Calculated properties

Q: What does rVV10 give for InBNSb (Cm)?
A: The volume of the unit cell is 300.3 Å³ and the number of atoms in the cell is 16.